Simulation summary

- K$_{2}$Np$_{2}$Se$_{6}$U (No. 12): r²SCAN+rVV10 hole eff. mass (a direction) 3.0 m_0, m$_{h}$* (∥ b) 6.3 m_0
- RbAuPo (Pmma): r²SCAN+rVV10 average volume per atom 37.0 Å³/atom
- HfSe (No. 62): r2SCAN average volume per atom 19.8 Å³/atom
- CsF$_{4}$NbNiO$_{2}$ (No. 5): r²SCAN+U energy above the convex hull 2 meV/atom, mass per unit volume 4.50 g/cm^3